First-principles data

Crystal	Symmetry	System	Theory	Mean in-plane stress, positive in tension [GPa]	Density of states within about 0.2 eV of the Fermi level [states/eV per atom]
NbVRu3Si2	R3m	+3% biaxial strain in the (0001) plane	DFT (r2SCAN)	11.82	0.040